DFT results

crystal  space group  case  method  result
AgCuAl2Te4  I-42m, #121  substitutional cobalt impurity at the copper site  hybrid DFT (HSE06)  (+/0) CTL above the VBM 0.56 eV; (+/0) CTL below the CBM 0.93 eV
UB2O6  C2/c, #15  -  r²SCAN+rVV10  first-neighbor distance r(B–O) 1.33 angstrom; first-neighbor distance r(U–O) 1.77 angstrom
Rb3GePSe7  P-1, #2  substitutional iodine impurity at the selenium site, site 2i at 0.47 0.48 0.7  r²SCAN+rVV10 with HSE06 band edges  unpaired electron count at charge +1 0.00; unpaired electron count at charge 0 1; unpaired electron count at charge -1 0.00
Rb2MgHF3  Immm  -  DFT (r2SCAN)  magnitude of e²qQ/h at the Mg site 4.56 MHz; highest-frequency Mg NQR line 1.34 MHz; Vzz(H) 0.48 ×10²¹ V/m²; hydrogen electric field gradient (EFG) asymmetry parameter 0.00; magnitude of e²qQ/h at the H site 0.033 MHz; highest-frequency H NQR line 0.025 MHz